Calculated properties

* amorphous AlDyO3/GaN insulator-semiconductor interface: DFT-r2SCAN (remark: a learned potential made the glass) insulator density 5.96 g/cm^3, ε_inf (insulator) 3.27
* monoclinic F4HKOTe in P2_1: DFT-r2SCAN Frohlich constant for electrons 6.74, hole Fröhlich coupling constant 19.9, effective LO phonon energy ħω_LO 40 meV
* Cu2BeGeSe4 in I-42m: DFT-r2SCAN average volume of copper atoms by Bader partitioning 14.7 Å³, average volume of beryllium atoms by Bader partitioning 2.5 Å³, average volume of germanium atoms by Bader partitioning 16.5 Å³, average volume of selenium atoms by Bader partitioning 28.5 Å³
* InAl7N8 in Cm, Mg on In's site: DD-RSH-CAM (remark: further charges may be stable) acceptor level (0/−1) above E_v 1.23 eV, acceptor level (0/−1) below E_c 4.05 eV